{"compound": "NbRh5", "space_group": "Cmmm, orthorhombic", "system": "-2.4% (001) biaxial strain", "method": "r2SCAN meta-GGA", "minimum optical phonon frequency ω_min at the Γ point (imaginary modes negative) [cm-1]": 143.3}
{"compound": "In3AlPSb3", "space_group": "R3m, rhombohedral", "method": "r2SCAN meta-GGA", "minimum optical phonon frequency ω_min at the Γ point (imaginary modes negative) [cm-1]": 30.58}
{"compound": "BaLi2AlS4", "space_group": "I222, orthorhombic", "method": "DFT (PBEsol)", "minimum optical phonon frequency ω_min at the Γ point (imaginary modes negative) [cm-1]": 87.35}
{"compound": "Ti6BP2", "space_group": "P-62m", "method": "MACE-MPA-0 (machine-learned potential)", "minimum optical phonon frequency ω_min at the Γ point (imaginary modes negative) [cm-1]": 160.1}
{"compound": "MgNi2Al", "space_group": "P4/mmm, tetragonal", "system": "+1.5% strain applied along the [110] axis", "method": "HSE12s", "minimum optical phonon frequency ω_min at the Γ point (imaginary modes negative) [cm-1]": 156.5}
{"compound": "HfZr2TiO8", "space_group": "P-42m, tetragonal", "method": "r2SCAN meta-GGA", "minimum optical phonon frequency ω_min at the Γ point (imaginary modes negative) [cm-1]": 116.7, "⟨ε_∞⟩": 5.241, "zero-frequency electronic refractive index (directional average)": 2.289, "extraordinary minus ordinary refractive index": -0.005}
{"compound": "PdSnSe4", "space_group": "C2/m", "method": "r2SCAN+D3(BJ)", "minimum optical phonon frequency ω_min at the Γ point (imaginary modes negative) [cm-1]": 82.65}
{"compound": "HfMoGe", "space_group": "Pnma, orthorhombic", "system": "+1.5% (100) biaxial strain", "method": "DFT (PBEsol)", "minimum optical phonon frequency ω_min at the Γ point (imaginary modes negative) [cm-1]": 79.49}
{"compound": "ZnAlSbTe", "space_group": "R3m, rhombohedral", "method": "DFT (PBEsol)", "minimum optical phonon frequency ω_min at the Γ point (imaginary modes negative) [cm-1]": 43.48}
{"compound": "Sc3AsS2Se4", "space_group": "Cm", "system": "+1.5% uniaxial strain along [010]", "method": "HSE06+D3(BJ)", "minimum optical phonon frequency ω_min at the Γ point (imaginary modes negative) [cm-1]": 70.12}
{"compound": "C2F6O3", "space_group": "P-1", "system": "at 3 GPa", "method": "PET-OMat-S+D3(BJ) (machine-learned potential)", "minimum optical phonon frequency ω_min at the Γ point (imaginary modes negative) [cm-1]": 54.47}
{"compound": "TaNbS2Se2", "space_group": "P3m1", "method": "r2SCAN+D3(BJ)", "minimum optical phonon frequency ω_min at the Γ point (imaginary modes negative) [cm-1]": 19.74}
{"compound": "Cd4SSeTe2", "space_group": "P-42m, tetragonal", "system": "+6.75% [001]/[100] shear strain", "method": "r2SCAN meta-GGA", "minimum optical phonon frequency ω_min at the Γ point (imaginary modes negative) [cm-1]": 39.41}
{"compound": "InGa3P3Sb", "space_group": "R3m, rhombohedral", "system": "+1% (0001) biaxial strain", "method": "DFT (PBEsol)", "minimum optical phonon frequency ω_min at the Γ point (imaginary modes negative) [cm-1]": 42.42}
{"compound": "LiPd2Ni9", "space_group": "P-3m1, trigonal", "system": "at the lattice parameters of LiPd2Cu9", "method": "PET-OMat-S (machine-learned potential)", "minimum optical phonon frequency ω_min at the Γ point (imaginary modes negative) [cm-1]": 87.87}
{"compound": "Ra2YSbO6", "space_group": "Immm, orthorhombic", "system": "at the lattice parameters of Ra2YBiO6", "method": "DFT (PBEsol)", "minimum optical phonon frequency ω_min at the Γ point (imaginary modes negative) [cm-1]": 75.25, "⟨ε_∞⟩": 4.456, "zero-frequency electronic refractive index (directional average)": 2.111}
{"compound": "TiTaCd2", "space_group": "P4/mmm, tetragonal", "method": "HSE06 hybrid DFT", "remark": "doubtful: the cell isn't fully relaxed", "minimum optical phonon frequency ω_min at the Γ point (imaginary modes negative) [cm-1]": 83.74}
{"compound": "Zn2SSe", "space_group": "P-4m2, tetragonal", "system": "under an applied pressure of 4.5 GPa", "method": "MACE-MPA-0 (machine-learned potential)", "minimum optical phonon frequency ω_min at the Γ point (imaginary modes negative) [cm-1]": 55.97}
{"compound": "Co2MnPd", "space_group": "P4/nmm, tetragonal", "method": "DFT-LDA", "minimum optical phonon frequency ω_min at the Γ point (imaginary modes negative) [cm-1]": 95.33}
{"compound": "MoSeTe", "space_group": "P-3m1", "system": "on the lattice of ZrSeTe", "method": "rVV10", "minimum optical phonon frequency ω_min at the Γ point (imaginary modes negative) [cm-1]": 14.98}
{"compound": "In3Al2SbSe6", "space_group": "C2/m, monoclinic", "method": "r2SCAN meta-GGA", "minimum optical phonon frequency ω_min at the Γ point (imaginary modes negative) [cm-1]": -25.60}
{"compound": "NdIrSi3", "space_group": "I4mm, tetragonal", "system": "at the lattice parameters of NdCoSi3", "method": "r2SCAN meta-GGA", "minimum optical phonon frequency ω_min at the Γ point (imaginary modes negative) [cm-1]": 124.3}
{"compound": "La2CoCuC", "space_group": "P4/mmm, tetragonal", "method": "HSE06 hybrid DFT", "minimum optical phonon frequency ω_min at the Γ point (imaginary modes negative) [cm-1]": 29.35}
{"compound": "InGaAs2O8", "space_group": "P-1, triclinic", "method": "DFT (PBEsol)", "minimum optical phonon frequency ω_min at the Γ point (imaginary modes negative) [cm-1]": 105.5}
{"compound": "In4AlSb5", "space_group": "I-4m2, tetragonal", "system": "+2.25% [110]/[001] shear strain", "method": "DFT (PBEsol)", "minimum optical phonon frequency ω_min at the Γ point (imaginary modes negative) [cm-1]": 33.95}
{"compound": "Y3AgAl3Ge2", "space_group": "P-62m", "method": "DFT (PBEsol)", "minimum optical phonon frequency ω_min at the Γ point (imaginary modes negative) [cm-1]": 93.66, "phonon-induced electrical resistivity parallel to the basal plane at 300 K [micro-ohm cm]": 48.31, "e-ph resistivity at 300 K (I ∥ c) [micro-ohm cm]": 78.83, "EPC constant λ": 0.503, "electron mean free path λ (300 K) [nm]": 4.343}
{"compound": "CdInGaTe2S2", "space_group": "P1, triclinic", "method": "PET-MAD-S 1.6 (machine-learned potential)", "minimum optical phonon frequency ω_min at the Γ point (imaginary modes negative) [cm-1]": 58.91}
{"compound": "NaAlSiO4", "space_group": "I-4, tetragonal", "method": "DFT (PBEsol)", "minimum optical phonon frequency ω_min at the Γ point (imaginary modes negative) [cm-1]": 133.4}
{"compound": "RhAl3", "space_group": "P63/mmc, hexagonal", "method": "DFT (PBEsol)", "minimum optical phonon frequency ω_min at the Γ point (imaginary modes negative) [cm-1]": 87.14}
{"compound": "NaAgHgGeSSe3", "space_group": "P1, triclinic", "system": "-2% (010) biaxial strain", "method": "HSE06 hybrid DFT", "minimum optical phonon frequency ω_min at the Γ point (imaginary modes negative) [cm-1]": 27.31}
{"compound": "AgMn2GaTe4", "space_group": "I-42m", "system": "on the lattice of AgZn2GaTe4", "method": "MACE-MPA-0 (machine-learned potential)", "minimum optical phonon frequency ω_min at the Γ point (imaginary modes negative) [cm-1]": 35.19}
{"compound": "SiGe9", "space_group": "I-4m2", "system": "-1.6% uniaxial strain along [110]", "method": "r2SCAN meta-GGA", "minimum optical phonon frequency ω_min at the Γ point (imaginary modes negative) [cm-1]": 66.22}